Computed values

compound; symmetry; theory; result; expt.
C8H7BrO; Cc; r2SCAN+rVV10; "hole mass along an axis tilted 13° from [10−1] 20 m_e; hole effective mass m_h* at 30° from the (001) normal 33 m_e"; -
beta-K2SO4-type rubidium molybdate; -; r2SCAN meta-GGA; "b-axis hole effective mass 6.2 m_e; hole eff. mass (a direction) 12 m_e; effective hole mass along the crystallographic c axis 21 m_e"; -
C7H13BCl3NTi; P21; r2SCAN+rVV10; "effective mass of holes at 8° to the a-axis 4.1 m_e; hole effective mass m_h* at 8° from the (001) normal 19 m_e; b-axis hole effective mass 43 m_e"; -
F5KS; Cc; r2SCAN meta-GGA; "hole mass along an axis tilted 19° from [10−1] 10 m_e; hole mass along an axis tilted 10° from [101] 15 m_e; b-axis hole effective mass 17 m_e"; -
BeRe2O8; P-3m1; r2SCAN+rVV10; basal-plane hole effective mass 2.3 m_e; -
Pb2TiGeO6; P4mm; r2SCAN meta-GGA; "basal-plane hole effective mass 0.49 m_e; effective hole mass along the crystallographic c axis 1.6 m_e"; -
zinc selenide; R3m; r2SCAN meta-GGA; "basal-plane hole effective mass 0.80 m_e; effective hole mass along the crystallographic c axis 1.3 m_e"; "ZnSe (F-43m): hole mass = 0.6 m_e (density-of-states); ZnSe (zincblende, F-43m): hole mass = 0.6 m_e"
K5V3F14; Cccm; r2SCAN+U; "b-axis hole effective mass 48 m_e; hole eff. mass (a direction) 48 m_e"; -
BaF6W; C2/m; r2SCAN+U; "hole effective mass at 4° from the c axis 16 m_e; hole mass 4° off the bc-plane normal 36 m_e"; -
C6H5BrN2O; P2_1/c; r2SCAN+rVV10; "hole mass along an axis tilted 25° from [101] 3.3 m_e; m_h* along [10−1] 3.8 m_e; b-axis hole effective mass 7.5 m_e"; -
BrI2Na3; Immm; r2SCAN+rVV10; "hole eff. mass (a direction) 0.50 m_e; b-axis hole effective mass 2.8 m_e"; -
CaCl6K4; R-3c; r2SCAN+rVV10; "basal-plane hole effective mass 10 m_e; effective hole mass along the crystallographic c axis 27 m_e"; -
C4H14CaN2O7; P-1; r2SCAN+rVV10; "hole eff. mass (a direction) 1.1 m_e; hole effective mass m_h* at 15° from the (001) normal 22 m_e; effective mass of holes at 20° to the b-axis 42 m_e"; -
IrLi3O6Rh2; C2/m; r2SCAN meta-GGA; "hole mass along an axis tilted 13° from [10−1] 6.0 m_e; b-axis hole effective mass 12 m_e; hole mass along an axis tilted 17° from [101] 13 m_e"; -
AsSbSe2Te; R3m; r2SCAN+rVV10; "basal-plane hole effective mass 0.27 m_e; effective hole mass along the crystallographic c axis 0.22 m_e"; -
Na2O7Si2Sn; P-1; r2SCAN meta-GGA; "hole mass along an axis tilted 7° from [11−1] 1.9 m_e; effective mass of holes at 24° to the a-axis 3.6 m_e; hole mass along an axis tilted 19° from [011] 21 m_e"; -